Calculated properties

rhombohedral Rb₈Cs₆Si₄Te₃F₂₄ [#166] was studied in DFT (r2SCAN), where its computed bandgap energy equals 2.5 eV.